Simulation summary

| formula | functional | remark | calculated band gap of the dielectric [eV] |
|---|---|---|---|
| Zn₀.₇Ti₀.₃O₁.₁₁N₀.₁₂/1L MoTe₂ | dielectric-dependent PBE0 | a learned potential made the glass; this method failed its lab check | 3.948 |
| AlGaO₃/4H-SiC | dielectric-dependent PBE0 | a learned potential made the glass | 5.827 |